With r²SCAN+rVV10, we obtain for C11H12ClN in P2_1, #4 a N-site Vzz of 2.24 ×10²¹ V/m², an electric field gradient asymmetry η at the nitrogen nucleus of 0.11, a magnitude of the N quadrupole coupling constant of 1.11 MHz, a frequency of the uppermost N NQR line of 0.861 MHz, a Cl-site Vzz of -4.02 ×10²¹ V/m² and an electric field gradient asymmetry η at the chlorine nucleus of 0.15.
Calculations on K2BeSi4O10 in P2_1/c, #14 with r²SCAN yield an E_above_hull of 0.0 meV atom⁻¹, an energy of cohesion of 6.00 eV/atom and a crystal density of 2.56 g cm⁻³.
Calculations on Ti7B3 in P2_1/m, #11 with r²SCAN yield a crystal density of 4.55 g cm⁻³, a formation energy with respect to competing phases of 26 meV atom⁻¹, an energy of cohesion of 5.65 eV/atom and a DOS at the Fermi level of 0.47 per eV per atom.
Calculations on SrZrNi2Sb2 in R3m, #160 with SevenNet-0 (machine-learned potential) yield an enthalpy of formation of -0.71 eV/atom.
With r²SCAN+U, we obtain for Fe11TiO16 in Pnnm an enthalpy of formation of -1.80 eV/atom.
Calculations on Cs3Pm(PO4)2 in P-3m1, #164 with r²SCAN yield an energy separation between the two highest valence bands of 0.00 eV.
With r²SCAN, we obtain for LaAg6Ga2 in P4/mmm, #123 a La-site Vzz of 5.89 ×10²¹ V/m², an electric field gradient asymmetry η at the lanthanum nucleus of 0.00, a magnitude of the La quadrupole coupling constant of 29.3 MHz, a frequency of the uppermost La NQR line of 6.29 MHz, a Ga-site Vzz of 2.17 ×10²¹ V/m² and an electric field gradient asymmetry η at the gallium nucleus of 0.00.
With r²SCAN+rVV10, we obtain for BaZn2Sb2 in Pnma, #62 (T/K = 300) a median speed of heat-carrying phonons along the highest-κ direction of 1.3 km s⁻¹ and a median phonon scattering time for heat-carrying modes in the direction of best heat conduction of 6.6 ps.
Calculations on RuMoSi4C6 in P3m1 with HSE yield a C33 of 494.5 GPa, a C44 of 109.0 GPa, a Poisson's ratio (Voigt–Reuss–Hill average) of 0.259, a longitudinal acoustic velocity (polycrystalline average) of 9.247 km s⁻¹, a S-wave velocity of the polycrystalline material of 5.277 km s⁻¹ and an elastic Debye temperature θD of 786.6 K.
Calculations on Rb2NaPuBr6 in P2_1/c, #14 with r²SCAN+U yield an E_above_hull of 10 meV atom⁻¹ and a crystal density of 4.24 g cm⁻³.
Calculations on SrInGe in P4/nmm, #129 with r²SCAN yield an enthalpy of formation of -0.40 eV/atom.
Calculations on La10Ge4N3 in I4/mmm, #139 with r²SCAN yield an enthalpy of formation of -1.04 eV/atom.
Calculations on Nb2PtN in Cmcm, #63 with r²SCAN yield a free-carrier plasma energy without interband screening of 4.02 eV, a minimum unscreened ħω_p over polarizations of 1.73 eV, a lowest-energy plasmon of 14.15 eV, a solar absorptivity of the opaque material of 40 %, a visible light transmittance of a 10 nm film of 16 % and a width of the energy range where the principal components of Re ε differ in sign of 0.00 eV.
Calculations on antisite Ga on the In sublattice in chalcopyrite-ordered In0.5Ga0.5As (defect formation energy minimized over growth conditions) with r²SCAN+rVV10 with HSE06 band edges yield a formation energy at the VBM for charge state 0 of 0.09 eV.
With GGA-PBEsol, we obtain for scheelite-type CaMoO4 in I41/a an enthalpy of formation of -2.63 eV/atom. In the lab, CaMoO4 (I41/a) shows a formation enthalpy of -1541.4 kJ/mol (single crystal, 298 K).
With r²SCAN+U, we obtain for La2Ni2O5 in C2/c, #15 an atomic volume of 12.7 A^3/atom.
With r²SCAN+SOC, we obtain for V5Co in Cmmm, #65 an orbital moment of Co for c-axis magnetisation of 0.037 μB.
With r²SCAN, we obtain for Sc4IrPt2 in R-3m, #166 an average Bader volume per Sc atom of 11.1 Å^3, an average Bader volume per Ir atom of 24.8 Å^3 and an average Bader volume per Pt atom of 32.6 Å^3.
With r²SCAN+U, we obtain for KSrCrF6 in P-31c, #163 an E_above_hull of 58 meV atom⁻¹ and a crystal density of 3.19 g cm⁻³.
Calculations on MgCdTe2 in P-4m2, #115 with r²SCAN and r²SCAN+rVV10 yield an electronic part of the relative permittivity (εel) of 6.05, an ionic contribution to the dielectric constant of 2.61, a refractive index n of 2.46, a Δn of 0.013, a reflectivity below the band gap of 0.178 and a clamped-ion polarisability of 20.3 Å³ per formula unit.
With HSE, we obtain for AgSb2O6 in C2/m, #12 a largest absolute integrated magnetization in any Ag atomic sphere of 0.56 μB.
Calculations on LaMnFeSi2 in I-4m2 with r²SCAN yield a bulk modulus B0 of 92 GPa.
With r²SCAN+rVV10, we obtain for KNaPuBr6 in P-31c, #163 a CBM effective mass of 36.00 m0.
With PET-MAD-S 1.6 (machine-learned potential), we obtain for MgCd3S3Se in Pmmm, #47 (ε_biax = -0.75% in the (100) plane) an atomic volume of 20.1 A^3/atom.
With HSE06+SOC, we obtain for electrons as charge carriers in kravtsovite (PdAg2S) a maximum power factor divided by relaxation time at 300 K of 1.2 ×10¹⁰ W/(m K² s), a maximum power factor divided by relaxation time at 600 K of 3.8 ×10¹⁰ W/(m K² s) and a maximum power factor divided by relaxation time at 900 K of 7.4 ×10¹⁰ W/(m K² s).
With r²SCAN+U, we obtain for Fe2Sc2O7 in Fd-3m, #227 a free-carrier plasma energy without interband screening of 2.30 eV, a lowest-energy plasmon of 10.28 eV, a solar absorptivity of the opaque material of 73 %, a visible light transmittance of a 10 nm film of 72 % and an average interband ε₂ between 800 and 2500 nm of 7.6.
With r²SCAN, we obtain for Ti4HfRu in P4/mmm a ρλ along the c-axis of 18.84 10⁻¹⁶ Ω m².
Calculations on Cr4GeSiC2 in P-6m2, #187 with r²SCAN+SOC yield a net spin magnetization of 0.20 T.
Calculations on La2MnNi9 in Cmmm with r²SCAN yield a La 5d orbital occupancy per atom of 2.6, an EF-referenced center of mass of the occupied La 5d partial DOS of -2.81 eV, a La 4f orbital occupancy per atom of 0.3, an EF-referenced center of mass of the occupied La 4f partial DOS of -1.80 eV, a Mn 3d orbital occupancy per atom of 5.6 and an EF-referenced center of mass of the occupied Mn 3d partial DOS of -2.84 eV.
With PET-OMat-S (machine-learned potential), we obtain for ScNi3B2 in P6/mmm, #191 an enthalpy of formation of -0.50 eV/atom.
Calculations on holes in NaBC6H3F5 in P21 with r²SCAN+SOC yield a S at carrier concentration 1e+18 cm⁻³ and T = 600 K of 794 uV/K, a S at carrier concentration 1e+19 cm⁻³ and T = 600 K of 596 uV/K, a S at carrier concentration 1e+20 cm⁻³ and T = 600 K of 397 uV/K and a S at carrier concentration 1e+21 cm⁻³ and T = 600 K of 199 uV/K.
Calculations on SrCuTiSe3 in Cmcm, #63 with r²SCAN yield a magnitude of the Cu quadrupole coupling constant of 0.422 MHz, a frequency of the uppermost Cu NQR line of 0.224 MHz, a Ti-site Vzz of -5.54 ×10²¹ V/m², an electric field gradient asymmetry η at the titanium nucleus of 0.87, a magnitude of the Ti quadrupole coupling constant of 33.1 MHz and a frequency of the uppermost Ti NQR line of 6.52 MHz.